First-principles data

rock-salt lead(II) telluride was studied in GFN1-xTB (tight binding), where its unit cell volume (8 atoms) equals 241.1 Å³. Ga31ScO48 in R3, rhombohedral was studied in B3LYP, where its unit cell volume (hexagonal axes, Z = 3) equals 2388 Å³. Within DFT (r2SCAN), GaIn6NAs6 in R3m, rhombohedral is found to have a unit cell volume (hexagonal axes, Z = 3) of 1096 Å³. Ti10Pb4Sr11O35 in I4, tetragonal was studied in DFT (r2SCAN), where its unit cell volume equals 1562 Å³, its number of atoms in the cell equals 120 and its volume per atom equals 13.02 Å³.